Computed values

Calculations on PuTl2Br2Cl4 in C2/m, #12 with r2SCAN+rVV10 yield a conventional cell volume of 551.3 Å³ and a number of atoms in the cell of 18.
Calculations on AlGaInSb3 in Imm2, #44 with DFT (PBE) yield a conventional cell volume of 386.1 Å³ and a number of atoms in the cell of 12.
Calculations on PuNa2F6 in P-3, #147 with DFT (r2SCAN) yield a conventional cell volume of 223.9 Å³ and a number of atoms in the cell of 18.
Calculations on Bi3Ba2 in Immm, #71 with PET-OMat-S (machine-learned potential) yield a conventional cell volume (Z = 2) of 398.0 Å³.